DFT results

Within Boltzmann equation in PET-MAD, on a structure that the potential relaxed and DFT didn't, orthorhombic BaPtO3 (barium platinate) (Cmcm) (temperature: 300) is found to have a fractional contribution of the wave-like channel to κ$_{ph}$ at T = 300 K from the BTE using a machine-learning potential (MLP) of 0.78 %, a 4ph share of the total scattering rate of heat-carrying phonons at 300 K (phonon BTE with an ML potential) of 7.1 %, a κ-weighted median phonon MFP (MLIP, BTE, 300 K) of 51.9 nm, a phonon thermal conductivity along a at 300 K from the BTE with MLIP force constants of 36.19 W/(m K), a κ$_{L}$ along b at 300 K (BTE, MLIP) of 11.51 W/(m K) and a c-axis lattice thermal conductivity at 300 K from the Boltzmann transport equation with a machine-learned potential of 18.66 W/(m K).
The (001) facet of Zr$_{3}$Sn$_{4}$Sb$_{2}$ (C2) (sites: 1) was studied in RPA, on RPBE's structures, where its adsorption energy ΔE$_{ads}$ of H at the random-phase approximation (RPA) level equals -0.09 eV.
ZnPd$_{3}$O$_{6}$ (Cmmm) was studied in r2SCAN with spin–orbit coupling, where its spin splitting of the valence band equals 0.00 meV, its valence-band spin-splitting coefficient α equals 0.00 eV Å, its spin splitting of the conduction band equals 0.00 meV and its conduction-band spin-splitting constant α equals 0.00 eV Å.
Within r2SCAN shifted to the HSE06 gap with spin–orbit coupling, BiAsO$_{4}$ (Pmn2$_{1}$) is found to have a n$_{a}$(589 nm) of 2.18, a refractive index at 589 nm for light polarized along b of 2.17 and a refractive index n$_{c}$ at 589 nm of 2.18. In the lab, BiAsO4 (tetrarooseveltite, scheelite type, I41/a) shows a refractive index of 2.2 (at 589 nm, mean index).
Be$_{35}$FeSe$_{36}$ (P1) was studied in r²SCAN, where its modulus of rigidity equals 36 GPa and its tensile modulus equals 87 GPa.
Er on Ag's site in Ag2InAlSe4 (I-4) (site 2a at 0 0 0) was studied in HSE06 (remark: further charges may be stable; 4f levels left out), where its (2+/+) thermodynamic transition level above the valence band edge equals 1.52 eV, its (2+/+) thermodynamic transition level below the conduction band edge equals 0.08 eV, its (+/0) thermodynamic transition level above the valence band edge equals 1.54 eV and its (+/0) thermodynamic transition level below the conduction band edge equals 0.07 eV.
Ag$_{4}$HgGe$_{2}$S$_{7}$ (Cc) was studied in r²SCAN, where its bulk modulus B equals 51 GPa.
HgRe2O8 (P-3) was studied in r2SCAN+rVV10, where its m$_{e}$* (DOS) equals 3.0 m0, its effective DOS N$_{c}$ (T = 300 K) equals 1.3e+20 cm^-3, its ΔE to next CB equals 0.96 eV, its hole effective mass equals 4.7 m0, its hole density-of-states effective mass equals 8.2 m0 and its effective valence band density of states (300 K) equals 5.9e+20 cm^-3.